Calculated properties

[r²SCAN + spin-orbit coupling] Cr2AlB2 in #127: orbital moments (spins along a, Cr) = -0.001 μB
[r²SCAN+rVV10] K2AgVS4 in Fddd (remark: has imaginary modes): most imaginary phonon frequency = -19 cm-1, highest phonon frequency = 487 cm-1
[r2SCAN meta-GGA] ScNb2O6 in #14, neutral oxygen vacancy (V_O), 4e (0.44, 0.2, 0.64), O-rich environment: unrelaxed formation energy = 6.57 eV
[r2SCAN meta-GGA] (111) ScNbB3 surface in #63: surface energy = 2.87 J/m²
[r²SCAN+U] cordylite-(Ce) NaBaCe2(CO3)4F: electrons per atom (filled shells, Ba 5p) = 6.0, band centre from the valence band top (filled shells, Ba 5p) = -12.74 eV, electrons per atom (filled shells, Ce 5d) = 1.1, band centre from the valence band top (filled shells, Ce 5d) = -5.75 eV, electrons per atom (filled shells, Ce 4f) = 1.2, band centre from the valence band top (filled shells, Ce 4f) = -0.25 eV
[r²SCAN+U] hexagonal perovskite rubidium nickel chloride, at a temperature of 300 K: lattice thermal conductivity = 1.3 W/(m K), isotopically pure lattice thermal conductivity = 1.4 W/(m K), lattice thermal conductivity in 100 nm grains = 1.3 W/(m K), lattice thermal diffusivity = 0.86 mm²/s, isochoric heat capacity = 1.57 MJ/(m³ K), heat capacity weighted anharmonic linewidth percent of frequency = 7.9
[r2SCAN meta-GGA] KBrCl2 in #166: elastic Debye temperature = 129.4 K
[r²SCAN + spin-orbit coupling] BiSF in #62: undoped conductivity over relaxation time (900 K) = 0.00037 ×10¹⁸ per Ω m s
[HSE06 hybrid DFT] strontium orthogermanate in #70, oxygen vacancy (V_O) (remark: further charges may be stable): transition level above valence band (+2/0) = 2.58 eV, transition level below conduction band (+2/0) = 2.65 eV
[r2SCAN meta-GGA] TiRh2Ni in P4/mmm, neutral Ni-on-Rh antisite, 32-atom cell: mean outward shift of the defect site's first shell of neighbours = -0.024 Å, largest shift of a host atom = 0.043 Å
[PET-MAD-S 1.6 (machine-learned potential)] Zr3Ti6CN2 in #12: transverse speed of sound in a polycrystal = 3.870 km/s, elastic Debye temperature = 514.9 K
[DFT (PBEsol)] Rh3Pt2Ni in #156 (remark: not the ground state): density of states within about 0.2 eV of the Fermi level = 1.868 states/eV per atom, spin polarisation near the Fermi level = -4.61 %, largest spin moment on one atom = 0.727 μB
[r²SCAN+rVV10] Rb4AgAuBi2 in C2/m: energy above hull = 0.0 meV/atom, cohesive energy = 2.36 eV/atom, density = 5.80 g/cm³, formation energy with spin-orbit coupling = -0.420 eV/atom
[HSE06 + spin-orbit coupling] BaMg5Sb4 in #164, holes: Seebeck coefficient at 600 K (doping 1e+18 per cm³) = 467 μV/K, Seebeck coefficient at 600 K (doping 1e+19 per cm³) = 285 μV/K, Seebeck coefficient at 600 K (doping 1e+20 per cm³) = 135 μV/K, Seebeck coefficient at 600 K (doping 1e+21 per cm³) = 41 μV/K
[HSE06 + spin-orbit coupling] Sr4BiNTe in #107: undoped conductivity over relaxation time (a, 600 K) = 0.00041 ×10¹⁸ per Ω m s, undoped conductivity over relaxation time (a, 900 K) = 0.016 ×10¹⁸ per Ω m s, undoped conductivity over relaxation time (c, 600 K) = 0.00012 ×10¹⁸ per Ω m s, undoped conductivity over relaxation time (c, 900 K) = 0.0049 ×10¹⁸ per Ω m s
[r²SCAN with HSE06 band edges] SrBi2O6 in #162, substitutional lithium on the strontium site (Li_Sr), chemical potentials set by the host's decomposition products: formation energy with Fermi level at valence band top (charge +1) = 2.08 eV, formation energy with Fermi level at valence band top (charge -1) = 4.08 eV